First-principles data

Formula  Theory  Remark  Result
Ta3Ca on amorphous SiO2  DFT-r2SCAN  a learned potential made the glass  EWF 3.095 eV; electrode work function (WF) after interface cleavage 2.646 eV; unrelaxed work of separation 2.181 J/m^2
crystalline W₃VC₄/Al₂O₃ interface  DFT-r2SCAN  a learned potential made the glass; this method failed its lab check  EWF 4.119 eV
crystalline Mo₃Pd/Al₂O₃ interface, interfacial oxygen 7 nm⁻²  DFT-r2SCAN  a learned potential made the glass; this method failed its lab check  EWF 5.135 eV
W₃Cr/HfSiO₄ interface  DFT-r2SCAN  a learned potential made the glass; this method failed a lab check: effective work function on HfO₂  EWF 4.263 eV
BiSb/HfO₂ interface  DFT-r2SCAN  a learned potential made the glass; this method failed a lab check: effective work function on HfO₂  EWF 4.486 eV
crystalline TaTiN2 on amorphous HfO2 with 7 O/nm² between them  DFT-r2SCAN  a learned potential made the glass; this method failed its lab check  EWF 5.134 eV
crystalline Ta3WN4 on amorphous HfSiO4 with 7 O/nm² between them  DFT-r2SCAN  a learned potential made the glass; this method failed its lab check  EWF 5.615 eV
NbTl/Al₂O₃ interface  DFT-r2SCAN  a learned potential made the glass; this method failed a lab check: effective work function on HfO₂  EWF 4.290 eV
Ti₃Be/HfO₂ interface  DFT-r2SCAN  a learned potential made the glass; this method failed a lab check: effective work function on HfO₂  EWF 3.58 eV
largely disordered Ni3Sr on amorphous Al2O3 with 2 O/nm² between them  DFT-r2SCAN  a learned potential made the glass; this method failed its lab check  EWF 3.585 eV
Ru3Tc on amorphous ZrO2  DFT-r2SCAN  a learned potential made the glass; this method failed a lab check: effective work function on HfO₂  EWF 4.374 eV
crystalline W₃VC₄/ZrO₂ interface  DFT-r2SCAN  a learned potential made the glass; this method failed its lab check  EWF 4.190 eV
largely disordered Zn₃Hf/HfO₂ interface, interfacial oxygen 2 nm⁻²  DFT-r2SCAN  a learned potential made the glass; this method failed its lab check  EWF 3.748 eV
crystalline W₃Cu/ZrO₂ interface, interfacial oxygen 7 nm⁻²  DFT-r2SCAN  a learned potential made the glass; this method failed its lab check  EWF 4.514 eV
Hf₃W/Al₂O₃ interface  DFT-r2SCAN  a learned potential made the glass; this method failed a lab check: effective work function on HfO₂  EWF 3.544 eV
InNi/ZrO₂ interface  DFT-r2SCAN  a learned potential made the glass; this method failed a lab check: effective work function on HfO₂  EWF 4.10 eV
crystalline NbVN₂/ZrO₂ interface, interfacial oxygen 7 nm⁻²  DFT-r2SCAN  a learned potential made the glass; this method failed its lab check  EWF 5.257 eV
Zn3Sn on amorphous SiO2  DFT-r2SCAN  a learned potential made the glass  EWF 4.285 eV; electrode work function (WF) after interface cleavage 4.293 eV; unrelaxed work of separation 0.122 J/m^2
BaIr/Al₂O₃ interface  DFT-r2SCAN  a learned potential made the glass; this method failed a lab check: effective work function on HfO₂  EWF 3.45 eV
crystalline Hf3AlC4 on amorphous Al2O3 with 4.5 O/nm² between them  DFT-r2SCAN  a learned potential made the glass; this method failed its lab check  EWF 3.501 eV
Zr₃Mn/HfO₂ interface  DFT-r2SCAN  a learned potential made the glass; this method failed a lab check: effective work function on HfO₂  EWF 3.583 eV
Ta/HfO₂ interface  DFT-r2SCAN  a learned potential made the glass; this method failed a lab check: effective work function on HfO₂  EWF 3.738 eV
Cr₃Hf/ZrO₂ interface  DFT-r2SCAN  a learned potential made the glass; this method failed a lab check: effective work function on HfO₂  EWF 3.838 eV
HfZr/SiO₂ interface  DFT-r2SCAN  a learned potential made the glass  EWF 3.53 eV; electrode work function (WF) after interface cleavage 3.38 eV; unrelaxed work of separation 2.49 J/m^2
Zn₃Ti/Al₂O₃ interface  DFT-r2SCAN  a learned potential made the glass; this method failed a lab check: effective work function on HfO₂  EWF 3.79 eV
crystalline Nb₃TiN₄/HfSiO₄ interface, interfacial oxygen 2 nm⁻²  DFT-r2SCAN  a learned potential made the glass; this method failed its lab check  EWF 4.887 eV
Mg₃Ta/SiO₂ interface  DFT-r2SCAN  a learned potential made the glass  EWF 3.282 eV; electrode work function (WF) after interface cleavage 3.406 eV
In₃Pt/HfSiO₄ interface  DFT-r2SCAN  a learned potential made the glass; this method failed a lab check: effective work function on HfO₂  EWF 4.222 eV
Re3Ti on amorphous Al2O3  DFT-r2SCAN  a learned potential made the glass; this method failed a lab check: effective work function on HfO₂  EWF 3.910 eV
MoNb/ZrO₂ interface  DFT-r2SCAN  a learned potential made the glass; this method failed a lab check: effective work function on HfO₂  EWF 3.93 eV
crystalline MoWC2 on amorphous HfO2 with 7 O/nm² between them  DFT-r2SCAN  a learned potential made the glass; this method failed its lab check  EWF 4.465 eV